Calculated properties

When a random alloy of Sr2Mg0.75Ca0.25WO6 [I4/m] is calculated with HSE06 (remark: The cell didn't keep the structure that is given, since the atoms of one kind of site moved 0.30 Å together, so its values are those of a distorted form), the band gap from the valence band maximum to the conduction band edge near k = (0.32, 0.34, 0) is 4.61 eV, the band gap from the valence band maximum to the conduction band edge near k = (0.17, 0.17, 0) is 4.71 eV and the gap from the valence-band maximum to the Γ-point conduction-band edge is 4.75 eV.

We ran HSE06 on a random alloy of ZnGe(As1−xPx)2 (x = 0.107) [I-42d] and found that its E_g to the CB edge at the BZ-boundary k-point (0.5, 0.5, 0) is 1.37 eV.